Computed values

Formula  Symmetry  System  Method  Ru Mössbauer isomer shift with respect to ruthenium metal [mm/s]  Ru Mössbauer quadrupole coupling constant e²qQ [mm/s]  Principal EFG component V<sub>zz</sub> at the Ru site [×10²¹ V/m²]  η<sub>Q</sub>(Ru)
HfCoRu<sub>2</sub>C  P4/mmm  Mössbauer signal from 99Ru nuclei  r2SCAN meta-GGA  -0.27  -0.35  -4.49  0.52
MoCo<sub>2</sub>Ru  P4/mmm  Mössbauer signal from 99Ru nuclei  r2SCAN meta-GGA  0.09  -0.04  -0.52  0.00
NdRu2B2  Fddd  99Ru Mössbauer spectrum  r2SCAN meta-GGA  0.00  0.93  12.0  0.58